Simulation summary

1. Hf2CoRh (P4/mmm): DFT (r2SCAN) average Bader volume of Hf 13.8 Å3, average Bader volume of Co 17.3 Å3, average Bader volume of Rh 21.9 Å3
2. aluminum nitride (F-43m), uniaxial strain ε = -1.5% along [111]: DFT (PBEsol) calculated band-gap energy 3.07 eV [experiment: unstrained AlN (zincblende, F-43m): band gap 5.34 eV]
3. Sr2Al2Si2P5N (P1): DFT (r2SCAN) ε_s 13.7
4. FrNO2 (P3121): DFT (r2SCAN) zz component of the Fr electric-field-gradient tensor in its principal axis system -7.35 ×10²¹ V/m², electric field gradient asymmetry η at the francium nucleus 0.19, zz component of the N electric-field-gradient tensor in its principal axis system -11.8 ×10²¹ V/m², electric field gradient asymmetry η at the nitrogen nucleus 0.33, unsigned quadrupole coupling constant (QCC) of N 5.81 MHz, highest N NQR frequency 4.83 MHz
5. Cs2RbKF4 (P2/m): DD-RSH-CAM calculated band-gap energy 11.26 eV
6. anhydrite (calcium sulfate), interstitial oxygen, under the most favorable growth conditions for the defect: r²SCAN with HSE06 band edges defect formation energy E^f for a mid-gap Fermi level 2.92 eV
7. SrRuOsP2 (I-4m2), 189Os Mössbauer spectrum: DFT (r2SCAN) isomer shift δ at the Os site referred to the iridium-189 source 0.55 mm/s
8. ZrGeSb (P4/nmm), uniaxial strain ε = +1% along [001]: HISS lowest zone-centre optic mode frequency (negative when imaginary) 102.6 cm^-1
9. Ti(11-20) contact to monolayer MoS2: r²SCAN+rVV10 with HSE06 band edges (remark: the sheet didn't stay whole; this method failed a lab check: a barrier's change between two contacts, against spectra) n-type barrier height 1.15 eV, p-type barrier height 0.926 eV
10. C12H10Br2CdN4S4 (P21212): r²SCAN+rVV10 E above hull 238 meV per atom, cohesive energy per atom 4.66 eV per atom, ρ 2.29 g cm⁻³
11. zirconium monogermanide (Cmcm), -1.5% isotropic strain within the (001) plane: PET-OMAD-S (machine-learned potential) V/N 18.0 Å³/atom
12. SmAg2Si2 (I4/mmm): DFT (r2SCAN) (remark: metallic, and in good metals electrons carry most of the heat) κ_el at room temperature from the Wiedemann–Franz relation 61 W/(m K), bulk/shear modulus ratio 1.70, longitudinal speed of sound 5.00 km s⁻¹, shear-wave speed c_s 2.87 km s⁻¹, average elastic wave velocity v_m 3.19 km s⁻¹, Θ_D 357 K, κ_L,min 0.85 W/(m K)
13. YAgSeS (P2_1): DFT (r2SCAN) Froehlich coupling parameter of the electron polaron 1.08, stabilisation energy of the electron polaron 34 meV, polaron effective mass m*_p (electron) 0.54 m_0, hole Fröhlich coupling constant 1.23, E_b (hole polaron) 39 meV, hole polaron effective mass 0.72 m_0
14. Fe4N(111)/K2S(111) interface: r²SCAN+rVV10 (remark: this method failed a lab check: work of separation) work of separation 0.60 J/m^2
15. Ir2TiIn (P4/mmm): DFT (r2SCAN) DOS at the Fermi level (SOC included) 0.38 per eV per atom
16. Ag(O2)F (P2_1): r²SCAN+rVV10 shifted to the HSE06 gap principal refractive index at 589 nm (41° from a) 2.56, real part of the refractive index for E ∥ b at 589 nm 3.11, refractive index at 589 nm at 30° to the c axis 4.06
17. interface between Cr(110) and LaAlO3(10−14): r²SCAN+rVV10 (remark: this method failed a lab check: a work of adhesion's change between two substrates) work of separation 1.90 J/m^2, min(W_sep, 2γ_metal) 1.90 J/m^2, wetting angle 113 degrees
18. NbRhPt4 (C2/m): DFT (r2SCAN) enthalpy of formation -0.49 eV per atom
19. Ba6Au2Zn (Fmmm): r²SCAN+rVV10 average Bader volume of Ba 40.5 Å3, average Bader volume of Au 43.0 Å3, average Bader volume of Zn 40.7 Å3
20. GeSb2Te4(0001)/HgI2(001) interface: r²SCAN+rVV10 work of separation 0.19 J/m^2, shortest film–substrate distance 3.82 Å, interfacial dipole energy -0.03 eV
21. HoZnSn2 (P4/nmm), 119Sn Mössbauer spectrum: DFT (r2SCAN) site-averaged isomer shift δ_IS (CaSnO3 or SnO2 reference) 2.12 mm/s
22. MnPaBr6 (R-3): r²SCAN+U+rVV10 shifted to the HSE06 gap n(0) 1.91, ion-clamped dielectric constant 3.64, refractive index n (λ = 589 nm) 1.95, double refraction at long wavelengths 0.006, birefringence Δn at 589 nm 0.007, Abbe's number 32
23. Ni3Co4 (I4/mmm): DFT (r2SCAN) total magnetic moment per atom 1.35 μB/atom
24. CaC2O4·3H2O (P-1): r²SCAN+rVV10 mean Bader effective charge Q_B of Ca 1.67 e, mean Bader effective charge Q_B of H 0.63 e, mean Bader effective charge Q_B of C 1.75 e, mean Bader effective charge Q_B of O -1.28 e
25. Mg2Si2Bi3Sb (C2): SevenNet-l3i5 (machine-learned potential) lowest zone-centre optic mode frequency (negative when imaginary) 31.92 cm^-1
26. C3H7MgNO7 (P2_12_12_1): r²SCAN with spin–orbit coupling r2SCAN+SOC band gap 5.31 eV
27. YPdIn5 (P4/mmm): DFT (r2SCAN) ρλ figure of merit along the worst transport axis 23.6 ×10⁻¹⁶ Ω m²
28. Sc3SiN2 (P6_3/mmc): DFT (r2SCAN) bare Drude plasma energy 3.60 eV, smallest eigenvalue of the unscreened plasma frequency tensor 1.61 eV, lowest plasmon energy ħω_pl 13.95 eV, negative of the ratio of the real to the imaginary part of the permittivity at 633 nm 0.16, opaque-surface solar absorptance α_sol 48 %, T_lum (film thickness 10 nm) 37 %
29. La2Cu2Zn (Cmmm): DFT (r2SCAN) DOS at the Fermi level 0.75 per eV per atom
30. langasite (P3): DFT (r2SCAN) most intense Raman peak 60 cm^-1, percent area of the most intense Raman band 17, absolute Raman scattering efficiency of the strongest line 55 ×10⁻⁹ per cm per sr, combined scattering efficiency of all Raman-active modes 330 ×10⁻⁹ per cm per sr, average high-frequency dielectric constant ε_∞ 3.71
31. wurtzite-derived Zn2PN3, hole carriers: HSE06 with spin–orbit coupling S at carrier concentration 1e+18 cm⁻³ and T = 600 K 702 μV/K, S at carrier concentration 1e+19 cm⁻³ and T = 600 K 505 μV/K, S at carrier concentration 1e+20 cm⁻³ and T = 600 K 314 μV/K, S at carrier concentration 1e+21 cm⁻³ and T = 600 K 158 μV/K
32. Ba2CuAu6Ga (R-3m): DFT (r2SCAN) zz component of the Ba electric-field-gradient tensor in its principal axis system -2.13 ×10²¹ V/m², electric field gradient asymmetry η at the barium nucleus 0.00, unsigned quadrupole coupling constant (QCC) of Ba 12.2 MHz, highest Ba NQR frequency 6.08 MHz, zz component of the Cu electric-field-gradient tensor in its principal axis system -3.47 ×10²¹ V/m², electric field gradient asymmetry η at the copper nucleus 0.00